| compound | space group | case | functional | remark | result | measured |
|---|---|---|---|---|---|---|
| FeP2O7 | P21/c | - | r2SCAN+U | - | magnetic polarization J 0.50 T; spin polarization at EF -100 % | - |
| Sr2Zn2As3 | C2/m | - | r2SCAN+SOC | The undoped crystal's own electrons and holes change the coefficient by 10 μV/K or more up to 10¹⁹ per cm³ at 600 K and up to 10¹⁹ at 900 K, and the second set's often at heavier doping and lower temperature too. Those values hang on the gap, and on giving electrons and holes the same relaxation time. r2SCAN usually makes a gap too narrow. HSE06 gives these bands a gap of 0.65 eV | ni at 300 K 2.4e+16 per cm³; ni at 600 K 2e+18 per cm³; ni at 900 K 1.2e+19 per cm³ | - |
| amorphous Si87P13 oxide | - | - | r2SCAN+rVV10 | a learned potential made the glass | density 2.222 g cm⁻³; elastic modulus 61.302 GPa; ⟨CN_cation⟩ 4.026; average bond length 1.612 angstrom; formation energy per atom -2.857 eV atom⁻¹ | - |
| sodium yttrium diphosphate (NaYP2O7) | P21 | - | r2SCAN meta-GGA | - | atomic volume 13.9 A^3/atom | - |
| Cu4Ge | I4/m | - | HSE06 hybrid DFT | - | atomic volume 12.6 A^3/atom | - |
| KTiI3 | P1 | - | r2SCAN+U+rVV10 | - | opposite-spin valence band edge below the VBM 0.06 eV; CBM offset between the two spin channels 0.00 eV | - |
| LaRh6Ge3Sb | P-6m2 | - | r2SCAN meta-GGA | - | n(La 5d) per atom summed over filled states 2.1; La 5d-band center vs. EF (occupied states) -2.99 eV; n(La 4f) per atom summed over filled states 0.2; La 4f-band center vs. EF (occupied states) -1.98 eV; n(Rh 4d) per atom summed over filled states 8.4; Rh 4d-band center vs. EF (occupied states) -2.70 eV | - |
| C16H32N4O8S2 | P-1 | - | r2SCAN+rVV10 | - | hole effective mass at 5° from the b axis 19 mₑ | - |
| Nb49Ge23 | Pm | - | r2SCAN meta-GGA | - | atomic volume 17.2 A^3/atom | - |
| a-La2O3 | - | antimony substituting for lanthanum, averaged over sites | HSE06 hybrid DFT | this method failed its lab check; a learned potential made the glass | (+2/0) defect level above the top of the valence band 2.39 eV; (+2/0) defect level below the bottom of the conduction band 2.37 eV | - |
| CoFeGaB metallic glass (atomic ratio Co:Fe:Ga:B = 55:22:8:15) | - | - | r2SCAN meta-GGA | a learned potential made the glass | phonon heat capacity Cv(100 K) in the harmonic approximation 0.234 J/g·K; phonon heat capacity Cv(150 K) in the harmonic approximation 0.323 J/g·K; phonon heat capacity Cv(200 K) in the harmonic approximation 0.374 J/g·K; phonon heat capacity Cv(250 K) in the harmonic approximation 0.404 J/g·K; phonon heat capacity Cv(300 K) in the harmonic approximation 0.424 J/g·K; phonon heat capacity Cv(400 K) in the harmonic approximation 0.446 J/g·K | - |
| KZn4As2P | R-3m | - | r2SCAN+rVV10 | - | density 4.82 g cm⁻³; energy above the convex hull of competing phases 30 meV per atom; cohesive energy (E_coh) 2.53 eV atom⁻¹ | - |
| Sc4Pt3Zn | R-3m | (0001)-oriented surface, top layer Sc, then Pt | r2SCAN meta-GGA | - | work function 2.66 eV | - |
| Ba2GaNbO6 | Fm-3m | - | r2SCAN meta-GGA | - | atomic volume 13.1 A^3/atom | - |
| cupric selenide (CuSe) | F-43m | - | r2SCAN meta-GGA | - | reflectance (λ = 450 nm) 29 %; reflectance (λ = 550 nm) 81 %; reflectance (λ = 633 nm) 85 %; reflectance (λ = 650 nm) 86 % | - |
| Fm-3m LiF(100) on P-421m BaTe3(001) | - | - | r2SCAN+rVV10 with HSE06 band edges | - | valence band lineup (LiF measured from BaTe3) -3.52 eV; conduction band lineup (LiF measured from BaTe3) 6.95 eV | - |
| Re3B contact to 3C-SiC (110) | - | - | r2SCAN with HSE06 band edges | this method failed its lab check | φBn 1.07 eV; φBp 1.15 eV | - |
| anti-ThCr2Si2-type La2BiO2 | - | (001)-plane biaxial strain: -0.8% | HSE06 hybrid DFT | - | calculated VBM–CBM gap 0.00 eV | - |
| Cs2CdO2 | C2/m | - | r2SCAN+rVV10 | - | energy separation ΔE to the next valence band 0.00 eV | - |
| TeAt3 | C2/m | - | r2SCAN+rVV10 | - | m* of holes at 3° from the normal to (100) 0.30 mₑ; effective hole mass parallel to b 1.1 mₑ; hole effective mass at 3 degrees from the crystallographic c direction 2.8 mₑ | - |
| 4H-metallic silver | - | - | r2SCAN+rVV10 | - | shear modulus μ 32 GPa; Young's modulus E 89 GPa | Ag (Fm-3m): shear modulus 30 GPa (bulk), Young's modulus 83 GPa (bulk reference value) |
| NaScGe2O6 | C2/c | - | r2SCAN meta-GGA | - | lattice vibrational free energy at 50 K 71 meV per atom; lattice vibrational free energy at 100 K 70 meV per atom; lattice vibrational free energy at 200 K 61 meV per atom; lattice vibrational free energy at 298 K 45 meV per atom; lattice vibrational free energy at 600 K -40 meV per atom; lattice vibrational free energy at 1000 K -207 meV per atom | - |
| MgNiSi | Pnma | - | PET-OMat-S (machine-learned potential) | - | formation energy -0.43 eV atom⁻¹ | - |
| Hf6RuBi2 | P-62m | - | r2SCAN meta-GGA | - | partial DOS of Hf 5d states at EF per eV and Hf atom 0.71; partial DOS of Ru 4d states at EF per eV and Ru atom 0.60; partial DOS of Bi 6s states at EF per eV and Bi atom 0.006; partial DOS of Bi 6p states at EF per eV and Bi atom 0.048 | - |
| RbTlPdF3Br | Pm | +2% biaxial strain in the (001) plane | vdW-DF | - | atomic volume 25.5 A^3/atom | - |
| Sc4Au3In | R-3m | - | PET-OMat-S (machine-learned potential) | - | lowest Γ-point phonon frequency excluding acoustic modes (imaginary reported as negative) 22.69 cm⁻¹ | - |
| a-Al–Si–Mg–O (21.6 at.% Al, 13.6 at.% Si, 2.6 at.% Mg and 62.2 at.% O) | - | - | r2SCAN+rVV10 | a learned potential made the glass | phonon heat capacity Cv(100 K) in the harmonic approximation 0.248 J/g·K; phonon heat capacity Cv(150 K) in the harmonic approximation 0.415 J/g·K; phonon heat capacity Cv(200 K) in the harmonic approximation 0.558 J/g·K; phonon heat capacity Cv(250 K) in the harmonic approximation 0.677 J/g·K; phonon heat capacity Cv(300 K) in the harmonic approximation 0.774 J/g·K; phonon heat capacity Cv(400 K) in the harmonic approximation 0.913 J/g·K | - |
| Zr3CuN | Cmcm | - | r2SCAN meta-GGA | - | shear modulus μ 74.8 GPa; Young's modulus E 193 GPa; Poisson's ratio ν 0.29; density 7.04 g cm⁻³; modulus of hydrostatic compression 152 GPa; universal anisotropy factor AU 0.15 | - |
| Cu2ZnSiSe2S2 | C2 | - | r2SCAN meta-GGA | - | static dielectric constant κ 9.8 | - |
| CaYV2O6 | Pc | - | r2SCAN+U | - | E_above_hull 6 meV per atom; density 4.93 g cm⁻³ | - |
| Ca4MgSe5 | R-3m | valence-band holes | r2SCAN+SOC | - | thermoelectric power at 600 K and a carrier density of 1e+18 cm⁻³ 575 μV K⁻¹; thermoelectric power at 600 K and a carrier density of 1e+19 cm⁻³ 378 μV K⁻¹; thermoelectric power at 600 K and a carrier density of 1e+20 cm⁻³ 191 μV K⁻¹; thermoelectric power at 600 K and a carrier density of 1e+21 cm⁻³ 70 μV K⁻¹ | - |
| VAu4 | I4/m | (101) surface, ending in Au over Au and V | r2SCAN meta-GGA | - | work function 4.86 eV | - |